DFT results

compound, space group, theory, share of the lattice thermal conductivity that is tunnelling between modes in r2SCAN+U at 300 K [%], "mean width of the phonons, as a share of their frequency, in r2SCAN+U at 300 K [%]"
copper scandium oxide Cu₂ScO₄, C2/c, Boltzmann equation in r2SCAN+U, 3, 1.1